compound & space group & functional & extinction coefficient k of the film at 365 nm & n_film(365 nm) \\
\hline
lautite (CuAsS) & Pnma & r2SCAN, with independent particles & 2.11 & 2.87 \\